Computed values

crystal, space group, functional, "conventional cell volume (hexagonal axes, Z = 3) [Å³]"
rhombohedral YPdAg4, No. 160, PBEsol, 329.7